Simulation summary

PdAu3 in Pmm2, #25 / r²SCAN / lattice constant a: 2.888 Å / lattice constant b: 4.774 Å / lattice constant c: 4.894 Å
Co3As in Pm-3n / GGA-PBEsol / density of states within about 0.2 eV of the Fermi level: 1.521 states/eV per atom / spin polarisation near the Fermi level: -74.73 % / largest spin moment on one atom: 1.394 μB
CsFeSbF6 in P1, #1 / r2SCAN+U / electron mass (at 28° from the normal to the bc plane): 2.9 m_e / electron mass (at 15° from [011]): 4.8 m_e / electron mass (at 11° from [11−1]): 7.7 m_e
WCoRu in Ima2 / r²SCAN / nearest neighbours (Co–Co): 2.33 Å / nearest neighbours (W–Ru): 2.47 Å
InSi2P in P21, #4 / r2SCAN+rVV10 / density: 3.74 g/cm³ / energy above competing phases: 99 meV/atom / cohesive energy: 4.03 eV/atom
Fe2MnGa in P4/mmm, #123 / r²SCAN / mean Bader charge (Fe): -0.03 e / mean Bader charge (Mn): 0.29 e / mean Bader charge (Ga): -0.22 e
In4Ga5Bi in Pmmn / r²SCAN / formation energy: 0.1 eV per atom
Au2GaSn2 in Cmc21, #36, -1.2% uniaxial deformation along [010] / MACE-MPA-0 (machine-learned potential) / energy relative to the unstrained cell: 0.381 meV/atom / uniaxial stress, positive in tension: -0.401 GPa
Pt3In contact to Ga2AsSb (001) / r²SCAN / interface energy: 0.03 J/m²
Hf5Co2Sb in Fmmm, #69 / TM / density of states within about 0.4 eV of the Fermi level: 1.008 states/eV per atom
SrPt in P63/mmc, #194 / r2SCAN+rVV10 / volume: 27 Å³ per atom
CaV0.75Sn0.25O3 in Pnma, random alloy / r2SCAN+U / mixing energy: 17.6 meV/atom / interaction parameter: 0.470 eV per shared site / net spin moment: 0.00 μB/atom / density: 4.63 g/cm³ / volume above Vegard's law: 0.4 %
TaNiAs in Pnma, #62, holes / r2SCAN + SOC (remark: The undoped crystal's own electrons and holes change the coefficient by 10 μV/K or more up to 10²¹ per cm³ at 300 K, up to 10²¹ at 600 K and up to 10²¹ at 900 K, and the second set's often at heavier doping and lower temperature too. Those values hang on the overlap, and on giving electrons and holes the same relaxation time. r2SCAN can close a real gap. HSE06 gives these bands no gap) / highest power factor over relaxation time (300 K): 22 ×10¹⁰ W/(m K² s) / highest power factor over relaxation time (600 K): 41 ×10¹⁰ W/(m K² s) / highest power factor over relaxation time (900 K): 31 ×10¹⁰ W/(m K² s)
LaMgCu in P-62m, #189 / r²SCAN / width of hyperbolic range: 0.00 eV / mean interband ε2 from 800 to 2500 nm: 44
double perovskite Ca2CoTeO6, evaluated at temperature T = 600 K / r2SCAN+U / frequency below which heat is carried in 100 nm grains (50%): 84 cm-1 / frequency below which heat is carried in 100 nm grains (90%): 251 cm-1
KNaPtSiTe4 in I4/mcm, #140 / HSE / computed least direct gap: 2.05 eV / computed band gap with spin-orbit coupling: 1.62 eV
KCN4HO5 in Cc, #9 / HSE / computed least direct gap: 4.54 eV / computed band gap with spin-orbit coupling: 4.51 eV
ferrous pyrophosphate in C2/m, #12 / r2SCAN+U / electron mass (at 11° from a): 1.3 m_e / electron mass (along b): 1.6 m_e / electron mass (at 11° from the normal to the ab plane): 1.6 m_e
Ca2PdAs2 in C2/m / r²SCAN (remark: metallic, and in good metals electrons carry most of the heat) / bulk over shear modulus: 1.94 / longitudinal sound speed: 4.58 km/s / transverse sound speed: 2.53 km/s / mean sound speed: 2.82 km/s / Debye temperature: 298 K / minimum lattice thermal conductivity: 0.68 W/(m K)
YScZn in Pnma, #62 / r²SCAN / interband ε2 (0.5 eV): 54 / interband ε2 (0.75 eV): 49 / interband ε2 (1 eV): 40 / interband ε2 (1.25 eV): 30 / interband ε2 (1.5 eV): 23 / interband ε2 (2 eV): 16
Nb (110)–BeO (10−10) (wurtzite type) interface / r2SCAN+rVV10 with HSE06 band edges / electron barrier: 4.75 eV
Na2Mg(CO3)2 in R-3 / BLYP / computed least direct gap: 4.59 eV
Ba2Ag3InBi4 in P-4m2 / r2SCAN+rVV10 / states at Fermi level with spin-orbit coupling: 0.24 per eV per atom
Ca7CdTi16O40 in Fmm2, #42 / r2SCANh / computed band gap with spin-orbit coupling: 4.52 eV / density: 3.66 g/cm³ / energy above competing phases: 29 meV/atom